In the lab, La2O2(SO4) (C2/c) shows a Debye temperature of 360 K (powder, calorimetric, common value for Y, La and Eu compounds, +/-50 K, heat-pulse calorimetry). HSE06+D3 predicts that La2O2(SO4) (space group C2/c) has a T$_{D}$ of 400 K.

Experiment gives Pd2Si (P-62m) a Debye temperature of 337 K (calorimetric, low-temperature specific heat). r²SCANh predicts that palladosilicide (Pd$_{2}$Si) has a T$_{D}$ of 336 K.